DFT results

crystal & space group & functional & result \\
\hline
AlPdSc & P-62m & r2SCAN & unit cell volume (9 atoms) 157.8 Å³; volume per atom 17.53 Å³ \\
PdPb2 & I4/mcm & PBEsol & conventional cell volume (Z = 4) 275.0 Å³ \\
BAl2P3 & P3m1 & PET-MAD-S 1.6+D3(BJ) (machine-learned potential) & unit cell volume 104.2 Å³; number of atoms in the cell 6; volume per atom 17.37 Å³ \\
CdHfO3 & R-3 & PBEsol & unit cell volume (hexagonal axes, Z = 6) 390.0 Å³ \\
AlInGa6N8 & P-42m & PBEsol & cell volume (16 atoms) 187.3 Å³ \\
TiVGe & I4/mmm & r2SCAN & volume of the conventional unit cell (Z = 4) 180.8 Å³ \\
FrAsS3 & Immm & r²SCAN+rVV10 & cell volume V 634.8 Å³; number of formula units Z 4; volume per atom 31.74 Å³ \\
CuSrO2 & Cmmm & r2SCAN & volume of the unit cell (16 atoms) 212.4 Å³; volume per atom 13.27 Å³ \\